According to r2SCAN meta-GGA, La<sub>4</sub>Cu<sub>6</sub>MnS<sub>10</sub> [#2] has a mean on site force constant (La) of 113 N/m, a mean on site force constant (Cu) of 59 N/m, a mean on site force constant (Mn) of 47 N/m and a mean on site force constant (S) of 110 N/m.